r2SCAN+rVV10 run on glassy 71Ta2O5–21Nb2O5–8La2O3 (mol%) (remark: a learned potential made the glass) finished: density = 6.847 g/cm³, Young's modulus = 84.632 GPa, mean coordination of the cations = 5.831, mean bond length = 2.023 Å, formation energy = -3.051 eV/atom
r2SCAN+rVV10 run on Ti2ZrS5Se [Cm] finished: density = 3.723 g/cm³, mean distance to the nearest neighbour = 2.441 Å, lattice constant a = 13.34 Å, lattice constant b = 3.525 Å, lattice constant c = 8.432 Å, β of the conventional cell = 106.4 °
r2SCAN+rVV10 run on ordered Ge2ZnO2Br0.5Cl1.5 [P1] finished: density = 4.497 g/cm³, mean distance to the nearest neighbour = 2.128 Å, lattice constant a = 6.103 Å, lattice constant b = 6.579 Å, lattice constant c = 6.840 Å, mean distance from Cl to its 2 nearest neighbours = 2.436 Å
r2SCAN+rVV10 run on Cu2CdGeTe3Se [Cm] finished: density = 6.00 g/cm³, energy above competing phases = 25 meV/atom, cohesive energy = 3.22 eV/atom
a learned potential run on glassy Ge13Si5Te72.2Se9.8 finished: density = 5.152 g/cm³, number density = 28.032 atoms/nm³, mean coordination = 2.525
PBEsol run on CoSi2 [C2/m] finished: density = 5.169 g/cm³, mean distance to the nearest neighbour = 2.283 Å, lattice constant a = 7.942 Å, lattice constant b = 3.257 Å, lattice constant c = 6.616 Å, β of the conventional cell = 120.2 ° [expt.: CoSi2 (cubic, Fm-3m): density = 4.9 g/cm³ (298 K)]
a learned potential run on glassy Si0.51La0.49O1.528N0.151 finished: density = 4.616 g/cm³, number density = 68.350 atoms/nm³, mean coordination of the cations = 5.657
r2SCAN+rVV10 run on PdBaF4 [Cmc21] finished: density = 5.54 g/cm³, energy above competing phases = 1 meV/atom, cohesive energy = 4.51 eV/atom [expt.: PdBaF4 (KBrF4 type, I4/mcm): density = 5.17 g/cm³ (pycnometry)]
r2SCAN+rVV10 run on glassy 46Ta2O5–30.7GeO2–13.1SiO2–10.2WO3 (mol%) (remark: a learned potential made the glass) finished: density = 6.215 g/cm³, Young's modulus = 77.959 GPa, mean coordination of the cations = 5.120, mean bond length = 1.884 Å, formation energy = -2.698 eV/atom
revTPSS run on Ni7Re3 [C2/m] finished: density = 13.90 g/cm³, states at Fermi level = 0.93 per eV per atom
OFR2 run on Zr2HfC3 [P-3m1] finished: density = 8.59 g/cm³, states at Fermi level = 0.14 per eV per atom
r2SCAN+rVV10 run on glassy 77TiO2–23SiO2 (mol%) (remark: a learned potential made the glass) finished: density = 3.511 g/cm³, Young's modulus = 104 GPa, mean coordination of the cations = 5.14, mean bond length = 1.873 Å, formation energy = -3.19 eV/atom